compound & symmetry & functional & result \\
\hline
PbI2 & Pnnm & r2SCAN+rVV10 & total spin moment 0.00 μB/formula unit \\
ScCo2Be3 intermetallic & P6/mmm, #191 & r²SCAN & magnetic moment per formula unit 0.00 μB \\